DFT results

* Br1 F2 Na1 Sn1 in P21/m: PET-MAD-S 1.6 (machine-learned potential) cell volume 207.1 Å³, number of formula units Z 2
* LiLuS2 in C2: r2SCAN volume of the conventional unit cell 464.9 Å³, number of atoms in the cell 24
* Ca1 Fe1 O6 Os1 Sr1 in P21: r2SCAN conventional cell volume (Z = 2) 235.8 Å³, volume per atom 11.79 Å³
* CdHgBe2S4 (cadmium mercury beryllium sulfide) in P3m1: PBE unit cell volume 159.8 Å³, number of formula units Z 1
* As4 P4 Sc11 V1 in P4/m: PBE volume of the unit cell 389.8 Å³, number of atoms in the cell 20
* Sc3C2 (scandium carbide) in R-3c: LDA unit-cell volume (hexagonal axes) 433.0 Å³, number of atoms in the cell 30
* U-Rh-In compound U2Rh2In in P4/mbm: MACE-MPA-0 (machine-learned potential) unit cell volume (Z = 2) 207.4 Å³
* InGa2AlS6 (indium gallium aluminum sulfide) in R3: PBE conventional cell volume (hexagonal axes) 583.5 Å³, number of formula units Z 3
* Cu1 Ga1 Se1 Te1 in R3m: PBEsol volume of the unit cell (hexagonal axes) 295.7 Å³, number of atoms in the cell 12
* RhGe in F-43m: PBE unit-cell volume 167.3 Å³, number of formula units Z 4, volume per atom 20.91 Å³
* SrBF4I in F-43m: LAK volume of the conventional unit cell 497.9 Å³, number of atoms in the cell 28
* Pb3SnS2Se2 in Cmmm: PET-MAD-S 1.6 (machine-learned potential) conventional cell volume (Z = 2) 442.8 Å³
* CdSn5O6 (cadmium tin oxide) in Cm: MACE-MPA-0+D3(BJ) (machine-learned potential) unit cell volume (24 atoms) 432.3 Å³
* Mg-Ni compound Mg2Ni in I4/mcm: LDA unit cell volume (Z = 4) 193.0 Å³
* Fe-Co-Pd compound Fe5Co4Pd in P4/mmm: CHGNet 0.3.0 (machine-learned potential) volume of the unit cell (10 atoms) 117.9 Å³
* Ac-Pd compound AcPd2 in I41/amd: r2SCAN unit cell volume 294.2 Å³, number of formula units Z 4, volume per atom 24.52 Å³
* HfZrGe2O8 in I-4m2: SevenNet-l3i5 (machine-learned potential) volume of the conventional unit cell 288.1 Å³, number of formula units Z 2, volume per atom 12.00 Å³
* SrAg2Sn2 in I4/mmm: PBEsol cell volume (Z = 2) 248.7 Å³
* Hg2 S3 Te1 Zn2 in Cm: r2SCAN+D4 unit cell volume 390.1 Å³, number of atoms in the cell 16
* La3YPt4 in P-1: r2SCAN volume of the unit cell 391.5 Å³, number of formula units Z 2, volume per atom 24.47 Å³
* Ag-Pt compound AgPt in P-6m2: PET-OMat-S (machine-learned potential) unit cell volume 32.87 Å³, number of atoms in the cell 2, volume per atom 16.43 Å³
* B1 LuN: r2SCAN cell volume V 106.3 Å³, number of atoms in the cell 8
* Br1 Fr1 I1 Tl1 in P2/m: B3PW91 conventional cell volume 401.5 Å³, number of atoms in the cell 8
* BaMnAs in P4/nmm: HSE06+D3(BJ) (remark: doubtful: it relaxed to a cell whose proportions differ from the given one's by over 8%) unit cell volume (Z = 2) 170.8 Å³
* CuGaW2O8 in C2/c: CHGNet 0.3.0 (machine-learned potential) cell volume (Z = 4) 542.5 Å³, volume per atom 11.30 Å³
* Hf-Ru-Zn compound Hf3Ru4Zn in R-3m: r2SCAN unit-cell volume (hexagonal axes) 382.6 Å³, number of formula units Z 3
* Au1 Cl1 I2 Rb4 in Cmmm: HSE06 unit cell volume 752.3 Å³, number of atoms in the cell 16
* Ca2Fe2O5 (calcium iron oxide) in P-3m1: HSE06 unit cell volume 114.5 Å³, number of formula units Z 1
* Hf2IrPdSi2 in P21/c: PBEsol volume of the conventional unit cell 374.5 Å³, number of formula units Z 4, volume per atom 15.61 Å³
* GeMoO5 in P4/n: r2SCAN+U cell volume V 174.3 Å³, number of atoms in the cell 14
* Gd-Au compound GdAu in Cmcm: r2SCAN conventional cell volume (Z = 4) 195.9 Å³
* K1 N4 O2 Re3 in Cm: r2SCAN+rVV10 unit cell volume (20 atoms) 281.6 Å³